First-principles data

CoGeTe (Pbca)
functional: DFT (r2SCAN)
unit cell volume: 426.0 Å³
number of atoms in the cell: 24
volume per atom: 17.75 Å³

monoclinic AlGaO3
functional: PET-OMAD-S+D3(BJ) (machine-learned potential)
unit cell volume (Z = 4): 194.8 Å³
volume per atom: 9.738 Å³

Na2ThTeO6 (R-3)
functional: DFT (r2SCAN)
unit cell volume (hexagonal axes, 30 atoms): 409.8 Å³

Hf2Br5Cl (Amm2)
functional: r²SCAN+D3(BJ)
unit cell volume: 480.9 Å³
number of formula units Z: 2
volume per atom: 30.05 Å³

hexagonal NbSi2P4 (#194)
functional: DFT (r2SCAN)
unit cell volume: 279.0 Å³
number of atoms in the cell: 14
volume per atom: 19.93 Å³

trigonal V2Ta4C3N3 (#156)
functional: hybrid DFT (HSE06)
unit cell volume (12 atoms): 123.4 Å³

Na2La2SnSe5 (C2/m)
functional: r²SCAN+rVV10
unit cell volume: 1115 Å³
number of formula units Z: 4
volume per atom: 27.88 Å³

triclinic Si3As2S3 (#1)
functional: r²SCAN+rVV10
unit cell volume (64 atoms): 1505 Å³
volume per atom: 23.52 Å³

trigonal TiSi2C3 (#156)
functional: PET-OMat-S (machine-learned potential)
unit cell volume: 68.64 Å³
number of atoms in the cell: 6
volume per atom: 11.44 Å³

rhombohedral LaNi2Ga (#166)
functional: DFT (r2SCAN)
unit cell volume (hexagonal axes): 218.4 Å³
number of formula units Z: 3
volume per atom: 18.20 Å³

L12 Ni3Fe
functional: EAM (force field)
unit cell volume (4 atoms): 44.40 Å³
volume per atom: 11.10 Å³

orthorhombic CuPd5P2As2 (#42)
functional: DFT (PBEsol)
unit cell volume: 696.3 Å³
number of formula units Z: 4
volume per atom: 17.41 Å³

rhombohedral Ca2Zn3STe4 (#160)
functional: DFT (r2SCAN)
unit cell volume (hexagonal axes, Z = 3): 950.2 Å³

hexagonal Ba2CaY2C3 (#194)
functional: DFT (r2SCAN)
unit cell volume: 438.6 Å³
number of formula units Z: 2

tetragonal Ta2NbGe2 (#127)
functional: DFT (r2SCAN)
unit cell volume (10 atoms): 165.8 Å³

tetragonal Ag2TlFeS4 (#82)
functional: DFT (PBEsol)
unit cell volume: 354.8 Å³
number of formula units Z: 2
volume per atom: 22.17 Å³

olivine-type lithium nickel phosphate
functional: r²SCAN+U
unit cell volume (Z = 4): 274.7 Å³

monoclinic BaRh2Si9 (#15)
functional: DFT (r2SCAN)
unit cell volume: 832.3 Å³
number of atoms in the cell: 48
volume per atom: 17.34 Å³

trigonal NaAgPtH6 (#149)
functional: r²SCAN+rVV10
unit cell volume: 99.39 Å³
number of atoms in the cell: 9

WTiMoS6 (P3m1)
functional: rVV10
unit cell volume: 168.9 Å³
number of formula units Z: 1

Hf6RuGa2 (P-62m)
functional: DFT (r2SCAN)
unit cell volume: 176.1 Å³
number of atoms in the cell: 9

monoclinic Ba3(UO2)2(As2O7)(AsO4)2 (#15)
functional: DFT (r2SCAN)
unit cell volume: 1774 Å³
number of formula units Z: 4
volume per atom: 15.84 Å³

hexagonal Mn7V4O16(OH)3 (#186)
functional: r²SCAN+U+rVV10
unit cell volume (Z = 2): 770.2 Å³

tetragonal SmFe2C2 (#139)
functional: DFT (PBEsol)
unit cell volume (10 atoms): 115.3 Å³